Cu$_3$Ag (P2$_1$/m) by r²SCAN -> energy above hull 93 meV/atom, cohesive energy 3.54 eV/atom, states at Fermi level 0.28 per eV per atom, unenhanced Sommerfeld coefficient 2.60 mJ/(mol K²), density 9.54 g/cm³